First-principles data

Sr5Ge2N6 [C2/c], Ge on N's site, site 8f at 0.22 0.07 0.44
functional: r2SCAN with HSE06 band edges
remark: further charges may be stable
transition level (+3/0) above E_v: 0.80 eV
transition level (+3/0) below E_c: 1.71 eV
acceptor level (0/-1) above E_v: 1.65 eV
acceptor level (0/-1) below E_c: 0.85 eV